Simulation summary

When rhombohedral Mg1 O6 Pd1 Y2 (R3̄) is calculated with r²SCAN, the volume of the conventional unit cell (hexagonal axes) is 345.3 Å³, the number of atoms in the cell is 30 and the volume per atom is 11.51 Å³.
When rhombohedral H6 Rh1 Sc1 (R3̄m) is calculated with GGA-PBEsol, the volume of the conventional unit cell (hexagonal axes) is 168.9 Å³ and the number of atoms in the cell is 24.
We ran r²SCAN+U on rhombohedral scandium chromite (ScCrO₃) (R3̄) and found that its volume of the conventional unit cell (hexagonal axes) is 321.0 Å³ and its number of atoms in the cell is 30.
When orthorhombic diplatinum silicide (Pt₂Si) (Immm) is calculated with r²SCAN, the volume of the conventional unit cell (Z = 2) is 86.49 Å³.
When orthorhombic Pd1 Zn5 (Amm2) is calculated with GGA-PBEsol, the volume of the conventional unit cell is 164.7 Å³, the number of formula units Z is 2 and the volume per atom is 13.72 Å³.
We ran DFT-LDA on orthorhombic Cd2 S2 Se3 Zn3 (Imm2) and found that its volume of the conventional unit cell is 452.9 Å³ and its number of formula units Z is 2.
We ran OFR2 on rhombohedral NaH₃N₃C₃O₃Cl (R3m) and found that its volume of the conventional unit cell (hexagonal axes) is 550.0 Å³ and its number of atoms in the cell is 42.
We ran PET-MAD-S 1.6+D3(BJ) (machine-learned potential) on At2BrCl5 (Cm) and found that its volume of the conventional unit cell is 506.5 Å³ and its number of formula units Z is 2.